Simulation summary

BaAu4 in I4/mmm, No. 139 / DFT-r2SCAN / DOS(EF) (with SOC) 0.19 per eV per atom
CdTa on a HfO2 substrate / DFT-r2SCAN (remark: a learned potential made the glass) / vacuum work function of the separated metal slab 3.83 eV / unrelaxed W_sep 0.933 J/m^2
Mg3Pd4Sb in R-3m, No. 166 / DFT-r2SCAN / formation energy from the elements -0.67 eV per atom
CaTaNbIr2 in I-4m2 / DFT-r2SCAN / magnitude of the Ta quadrupole coupling constant 1989 MHz / highest nuclear quadrupole resonance frequency of tantalum 426 MHz / electric field gradient (EFG) Vzz at niobium nuclei 10.1 ×10²¹ V/m² / EFG asymmetry parameter η at the Nb site 0.00 / magnitude of the Nb quadrupole coupling constant 77.9 MHz / highest nuclear quadrupole resonance frequency of niobium 13.0 MHz
Ag5InF8 in C2/m, No. 12, free holes / HSE06+SOC (remark: The holes are so heavy that they may hop rather than move in bands, which the calculation assumes) / S (600 K, doping 1e+18 cm⁻³) 813 uV/K / S (600 K, doping 1e+19 cm⁻³) 615 uV/K / S (600 K, doping 1e+20 cm⁻³) 417 uV/K / S (600 K, doping 1e+21 cm⁻³) 222 uV/K
Eu2GeSe4 in P21/m, No. 11 / r2SCAN+rVV10 / saturation magnetization 0.87 T
Na2Au2SeS in Amm2, No. 38 / r2SCAN shifted to the HSE06 gap / E_onset (direct absorption, α = 1/μm) 3.26 eV / computed absorption edge offset above Eg 0.43 eV / E_onset (direct absorption, α = 10/μm) 3.62 eV / direct-transition absorption coefficient α(589 nm) 0.00 per μm / theoretical maximum power conversion efficiency of a 0.5 μm thick solar cell from direct absorption 2.8 %
amorphous gallium-germanium-selenium (7 at.% Ga, 35 at.% Ge and 58 at.% Se) / r2SCAN with HSE06's shift (remark: a learned potential made the glass) / refractive index at a wavelength of 1550 nm 2.853
SrAg2Te2 in Pnma, No. 62 / r2SCAN+rVV10 shifted to the HSE06 gap / index of refraction along a at a wavelength of 589 nm 3.66 / refractive index n along [010] at λ = 589 nm 2.97 / n (E ∥ c, λ = 589 nm) 3.89
LiO8 in Cm, No. 8, 6 GPa / DFT-r2SCAN (remark: without LO-TO splitting) / highest-frequency Γ mode without LO–TO splitting 1556 cm-1
InBr3 (indium(III) bromide) in R-3, No. 148, Sn atom occupying an In lattice site / DFT-HSE06 / (+/0) CTL above the VBM 2.23 eV / (+/0) CTL below the CBM 1.58 eV / (0/-) CTL above the VBM 2.44 eV / (0/-) CTL below the CBM 1.36 eV
MgBeSn2As4 in I-4, No. 82, free holes / HSE06+SOC / max. power factor/τ (T = 300 K) 7.5 ×10¹⁰ W/(m K² s) / max. power factor/τ (T = 600 K) 28 ×10¹⁰ W/(m K² s) / max. power factor/τ (T = 900 K) 56 ×10¹⁰ W/(m K² s)
CaMoRuP2 in I-4m2, No. 119 / DFT-r2SCAN / electric field gradient (EFG) Vzz at calcium nuclei -2.72 ×10²¹ V/m² / EFG asymmetry parameter η at the Ca site 0.00 / magnitude of the Ca quadrupole coupling constant 2.68 MHz / highest nuclear quadrupole resonance frequency of calcium 0.574 MHz / electric field gradient (EFG) Vzz at molybdenum nuclei 9.15 ×10²¹ V/m² / EFG asymmetry parameter η at the Mo site 0.00
SnTeS4 in P2/m, No. 10 / r2SCAN+rVV10 / computed min. direct gap (incl. SOC) 1.25 eV
amorphous Si54La40B6 oxide / r2SCAN+rVV10 (remark: a learned potential made the glass) / cv (harmonic, 500 K) 0.577 kJ/(kg K) / cv (harmonic, 600 K) 0.606 kJ/(kg K)
Zr2AgAl in Pmm2, No. 25 / TM (remark: doubtful: it includes the strain energy of another functional's geometry) / formation energy from the elements -0.23 eV per atom